DFT results

| crystal | symmetry | theory | remark | net magnetic moment [μB per formula unit] |
|---|---|---|---|---|
| Wadsley–Roth Nb9VO25 | - | r2SCAN+rVV10 | - | 0.00 |
| Cr2SiO4 (chromous orthosilicate) | Fddd | r²SCAN | - | 0.00 |
| Rb2FeSe2 | Ibam | HSE | other calculations of this phase find no net moment | 4.0 |
| ZnS2O7 (zinc pyrosulfate) | C2 | GGA-PBE | - | 0.00 |
| Cs5Fe2P4 | C2 | r²SCAN | - | 0.00 |
| Hf5ZnSb3 | P6_3/mcm | r²SCAN | - | 0.00 |
| Rb2VCl3F | Immm | DFT-LDA | not the ground state | 3.00 |
| Co4Ir | I4/m | r²SCAN | - | 8.64 |